Computed values

We ran r2SCAN+SOC on tetragonal Al4As3InSb2 (space group I-4m2) and found that its enthalpy of formation is -0.41 eV atom⁻¹.

When Co3Ru4 (space group R-3m) is calculated with DFT (r2SCAN), the density is 10.40 g/cm^3, the energy relative to competing phases is 328 meV per atom, the cohesive energy of the solid is 5.30 eV atom⁻¹ and the density of states at the Fermi energy is 0.93 per eV per atom.

We ran r2SCAN+rVV10 on I41/amd Sn(110) on P4mm PbTiO3(100) and found that its shortest nearest-neighbor distance across the interface is 2.13 Å and its interface dipole is 0.33 eV.

We ran r2SCAN+rVV10 on non-crystalline La-Sr-Zr-Hf-O (cation ratio La:Sr:Zr:Hf = 40:35:17:8) (remark: a learned potential made the glass) and found that its mean Born charge of Hf is 4.48 e, its mean Born charge of La is 3.98 e, its mean Born charge of O is -2.48 e, its mean Born charge of Sr is 2.49 e and its mean Born charge of Zr is 4.57 e.